With r²SCAN, we obtain for a neutral Ni-on-Ru antisite in RuNiCuAl3 (P3m1) (36-atom cell) an electronic density of states near the Fermi level (within about 0.4 eV) of 0.395 states/eV per atom.